| compound | symmetry | system | method | remark | result |
|---|---|---|---|---|---|
| monoclinic LiCuZrS3 (lithium copper zirconium sulfide) | #11 | - | DFT (r2SCAN) | - | m*_DOS (electrons) 0.66 m₀; effective density of states in the conduction band at 300 K 1.3e+19 per cm³; energy separation between the two lowest conduction bands 0.51 eV; hole effective mass 0.86 m₀; valence-band density-of-states effective mass 1.3 m₀; effective DOS Nv (T = 300 K) 3.7e+19 per cm³ |
| BaLaAg2 | Pmn21 | - | DFT (r2SCAN) | - | average Bader volume of Ba 31.9 Å³; average Bader volume of La 28.1 Å³; average Bader volume of Ag 34.1 Å³ |
| rhombohedral Y-Zr-Rh compound YZr3Rh4 | #166 | - | DFT (r2SCAN) | - | average Bader charge of Y 1.65 e; average Bader charge of Zr 1.58 e; average Bader charge of Rh -1.60 e |
| tetragonal Fe2Ge3O8 | #96 | - | r2SCAN+U | - | elastic shear modulus 44 GPa; Young's modulus 121 GPa |
| InGaP2(110)–Ti5Si3 interface | - | - | r2SCAN with HSE06 band edges | this method failed a lab check: a barrier's change between two contacts on one III–V crystal; this method failed a lab check: a barrier's change between two nitrides or other such compounds on Si or Ge | electron barrier height 0.787 eV; hole barrier height 0.946 eV |
| tetragonal Ti-Ta-Ir compound TiTa2Ir | #131 | - | DFT (r2SCAN) | - | total magnetic moment per atom 0.00 μ_B/atom |
| monoclinic BaPd3Te2 (barium palladium telluride) | #12 | - | DFT (r2SCAN) | - | (ρλ)_max (worst transport axis) 55.0 ×10⁻¹⁶ Ω m² |
| orthorhombic Ta-Al compound Ta3Al | #63 | - | DFT (r2SCAN) | - | ε2 at 0.5 eV excluding the intraband (Drude) term 77; ε2 at 0.75 eV excluding the intraband (Drude) term 50; ε2 at 1 eV excluding the intraband (Drude) term 44; ε2 at 1.25 eV excluding the intraband (Drude) term 40; ε2 at 1.5 eV excluding the intraband (Drude) term 34; ε2 at 2 eV excluding the intraband (Drude) term 25 |
| orthorhombic Y-Ni-Rh compound Y4NiRh3 | #47 | - | DFT (r2SCAN) | - | bare plasma frequency ωpl 4.62 eV; root-mean-square Fermi velocity 5.53 ×10⁵ m/s; resistivity–mean free path product (ρλ) 14.0 ×10⁻¹⁶ Ω m²; minimum unscreened plasma frequency 3.77 eV; largest principal plasma frequency 5.15 eV; product of resistivity and electron mean free path along the most favourable axis 11.6 ×10⁻¹⁶ Ω m² |
| Ba2PdSn | R3m | - | r2SCAN+rVV10 | - | net μ_spin (SOC) 0.33 μB per formula unit |
| orthorhombic MgZnSe2 (magnesium zinc selenide) | #26 | T = 300 K | r2SCAN+rVV10 | - | lattice thermal conductivity 12 W/mK; monoisotopic lattice thermal conductivity 13 W/mK; κ_lat (grain size 100 nm) 6.0 W/mK; lattice thermal diffusivity 7.5 mm²/s; volumetric specific heat at constant volume 1.59 MJ/(m³ K); anharmonic linewidth/frequency (heat-capacity-weighted, %) 0.82 |
| orthorhombic MgZrN2 (magnesium zirconium nitride) | #62 | - | PET-OMat-S (machine-learned potential) | - | orientation-averaged phonon thermal conductivity at 300 K 20.86 W/mK; orientation-averaged phonon thermal conductivity at 300 K for isotopically pure material 21.51 W/mK |
| rhombohedral CaCeN2 (calcium cerium nitride) | #166 | - | DFT (r2SCAN) | - | density 5.51 g/cm^3; atomization energy per atom 5.43 eV/atom |
| monoclinic HgOsCl6 (mercury osmium chloride) | #15 | - | r2SCAN+rVV10 | - | TN 19 K; mean-field transition temperature TMF 33 K; Weiss constant θ -35 K; total magnon bandwidth W_mag 11 meV; spin-wave velocity vsw (maximum) 6.5 km s⁻¹; slowest spin-wave velocity vsw 3.3 km s⁻¹ |
| trigonal S4Se6Sn4Ti | #156 | - | HSE06+D3(BJ) | - | computed bandgap energy 0.89 eV |
| kononovite (FMgNaO4S) | - | V_S⁰ center, supercell of 32 atoms | DFT (r2SCAN) | - | net spin magnetisation per cell 6 μB; largest local magnetic moment (spin contribution) 1.295 μB; median energy of optical excitations 10.54 eV |